{"formula": "BaBi2O4", "sg": "C2/m", "case": "+1.2% biaxial strain in the (100) plane", "xc": "HSE06+D3(BJ)", "volume [Å³/atom]": 18.6}
{"formula": "Zn₂AgMgLa₄", "sg": "R-3m, #166", "xc": "DFT-r2SCAN", "daylight through a 10 nm film [%]": 24, "width of hyperbolic range [eV]": 0.00, "mean interband ε2 from 800 to 2500 nm": 33}
{"formula": "ordered Mn₂Ga₀.₅Al₀.₅", "sg": "P-1, #2", "case": "Al/Ga site exchange, charge: 0", "xc": "DFT-r2SCAN", "energy to exchange two nearby atoms [eV]": 0.01}
{"formula": "KGeO₂H", "sg": "Cmcm, #63", "xc": "DFT-r2SCAN", "remark": "without LO-TO splitting", "highest zone-center phonon [cm-1]": 2065}
{"formula": "ordered Ba₀.₅Sr₀.₅AuAs", "sg": "P-3m1, #164", "xc": "r²SCAN+rVV10", "elastic constant (C11) [GPa]": 144, "elastic constant (C12) [GPa]": 55.8, "elastic constant (C13) [GPa]": 30.1, "elastic constant (C33) [GPa]": 83.8, "elastic constant (C44) [GPa]": 32.2, "elastic constant (C14) [GPa]": 4.6}
{"formula": "IrMgAgCl₆", "sg": "P-31c, #163", "xc": "DFT-r2SCAN", "mean Bader basin volume (Ag) [Å³]": 19.8, "mean Bader basin volume (Mg) [Å³]": 5.5, "mean Bader basin volume (Ir) [Å³]": 14.9, "mean Bader basin volume (Cl) [Å³]": 26.7}
{"formula": "HfMgN₂", "sg": "Pnma, #62", "xc": "DFT-r2SCAN", "vibrational free energy (50 K) [meV/atom]": 71, "vibrational free energy (100 K) [meV/atom]": 70, "vibrational free energy (200 K) [meV/atom]": 62, "vibrational free energy (298 K) [meV/atom]": 48, "vibrational free energy (600 K) [meV/atom]": -32, "vibrational free energy (1000 K) [meV/atom]": -192}
{"formula": "Ni (111)/LiCl (001) interface", "xc": "r²SCAN+rVV10", "remark": "this method failed a lab check: a work of adhesion's change between two substrates", "work of separation [J/m²]": 0.46, "work of adhesion (at most twice the metal's surface energy) [J/m²]": 0.46, "contact angle [degrees]": 144}
{"formula": "Ca2SiO4", "sg": "P21/c", "case": "(011) surface, ending in CaO over Ca", "xc": "DFT-r2SCAN", "calculated gap at face [eV]": 3.87}
{"formula": "Au₂RhNi", "sg": "P4mm, #99", "xc": "DFT-r2SCAN", "magnetisation [T]": 0.36, "spin polarisation at Fermi level [%]": -42}
{"formula": "Sn₃Pt₂Sb", "sg": "Pn-3m, #224", "case": "(2 1 1) face", "xc": "DFT-r2SCAN", "surface energy [J/m2]": 0.54}
{"formula": "BiLa₆P₂Te₃", "sg": "C2/m, #12", "xc": "r²SCAN+rVV10", "formation energy [eV/atom]": -1.79}
{"formula": "BiZn2IrO8", "sg": "Cmmm", "xc": "DFT-r2SCAN", "elastic constant (C11) [GPa]": 276, "elastic constant (C12) [GPa]": 68.7, "elastic constant (C13) [GPa]": 74.9, "elastic constant (C22) [GPa]": 217, "elastic constant (C23) [GPa]": 144, "elastic constant (C33) [GPa]": 332}
{"formula": "Sn₂FeTi₆", "sg": "P-62m, #189", "xc": "DFT-r2SCAN", "net spin moment (with spin-orbit coupling) [μB per formula unit]": 0.25}
{"formula": "Pt₆RhTi", "sg": "P4/mmm, #123", "xc": "DFT-r2SCAN", "states at the Fermi level [per eV per atom]": 1.07}
{"formula": "CdBe₃S₃Se", "sg": "R3m, #160", "xc": "DFT (LDA)", "volume [Å³/atom]": 16.7}
{"formula": "Ag₄Cd₆Sr", "sg": "P-6m2, #187", "xc": "DFT-PBEsol", "calculated band gap [eV]": 0.00}
{"formula": "VMg₃O₄", "sg": "P2/c, #13", "xc": "PBEsol+U", "magnetic moment [μB/atom]": 0.00}
{"formula": "GaInFeF₆", "sg": "C2, #5", "xc": "r²SCAN+U", "volume [Å³/atom]": 16.3}
{"formula": "AgLi₄Cl₆", "sg": "Cc, #9", "xc": "DFT-r2SCAN", "field gradient Vzz (Ag) [×10²¹ V/m²]": -8.76, "field gradient's asymmetry (Ag)": 0.09}
{"formula": "ZnFeHf₂", "sg": "P4/mmm, #123", "xc": "r²SCAN+SOC", "magnetic anisotropy constant [MJ/m³]": 1.15, "magnetic anisotropy energy [meV per magnetic atom]": 0.49, "spin magnetisation [T]": 0.08}
{"formula": "AlHfSc₂", "sg": "P4/mmm, #123", "xc": "DFT-r2SCAN", "magnetic moment [μB/atom]": 0.41}
{"formula": "LiSCN", "sg": "Pnma", "xc": "r²SCAN+rVV10", "rms displacement along one axis at 298 K (Li) [Å]": 0.165, "rms displacement along one axis at 298 K (C) [Å]": 0.121, "rms displacement along one axis at 298 K (N) [Å]": 0.146, "rms displacement along one axis at 298 K (S) [Å]": 0.132}
{"formula": "Ag₃RhP₂O₈", "sg": "C2/m, #12", "case": "(1 1 0) face, AgO (out of AgPO) termination above P (out of AgPO) and 2 O", "xc": "DFT-r2SCAN", "empty surface states below conduction bottom [eV]": 0.72, "tensile surface stress averaged over directions [N/m]": 1.4}
{"formula": "K3Cd2OsO6", "sg": "C2/m", "xc": "DFT-r2SCAN", "calculated band gap [eV]": 1.19}
{"formula": "Zn₅Pd₄Co", "sg": "P4/mmm, #123", "xc": "DFT-r2SCAN", "plasma frequency [eV]": 5.13, "rms Fermi velocity [×10⁵ m/s]": 6.59, "resistivity times mean free path [×10⁻¹⁶ Ω m²]": 13.6, "lowest plasma frequency [eV]": 4.32, "highest plasma frequency [eV]": 5.50, "resistivity times mean free path along best axis [×10⁻¹⁶ Ω m²]": 11.5}
{"formula": "C₁₂H₁₀CuN₁₂", "sg": "P-1, #2", "xc": "HSE06+D3(BJ)", "calculated band gap [eV]": 3.77}
{"formula": "TaK₃Br₈", "sg": "P6₃mc, #186", "xc": "r²SCAN+rVV10", "calculated least direct gap with spin-orbit coupling [eV]": 1.27}
{"formula": "scandium(III) iodide", "sg": "R-3, #148", "case": "aluminum-for-scandium substitution", "xc": "r²SCAN+rVV10 with HSE06 band edges", "zero phonon line (hole capture at charge -1) [eV]": 2.67, "relaxation energy (hole capture at charge -1) [eV]": 0.19, "mean phonon energy (hole capture at charge -1) [meV]": 19, "lower bound on the Huang Rhys factor (hole capture at charge -1)": 10.3, "classical barrier to nonradiative capture (hole capture at charge -1) [eV]": 7.88, "emission peak if radiative (hole capture at charge -1) [eV]": 2.48}
{"formula": "Ni₂La₃RaO₈", "sg": "Amm2, #38", "xc": "r²SCAN+U shifted to the HSE06 gap", "refractive index at long wavelengths": 2.63, "electronic permittivity": 6.92, "birefringence at long wavelengths": 0.595, "birefringence at 589 nm": 0.985, "onset of direct absorption at 1 per μm [eV]": 1.37}
{"formula": "wurtz-stannite CdLi₂GeO₄", "xc": "DFT-r2SCAN", "shear modulus [GPa]": 37, "Young's modulus [GPa]": 97}
{"formula": "LaIrSbO", "sg": "P4/nmm", "xc": "DFT-r2SCAN", "remark": "metallic, and in good metals electrons carry most of the heat", "bulk over shear modulus": 1.91, "longitudinal sound speed [km/s]": 4.06, "transverse sound speed [km/s]": 2.25, "mean sound speed [km/s]": 2.51, "Debye temperature [K]": 275, "minimum lattice thermal conductivity [W/(m K)]": 0.65}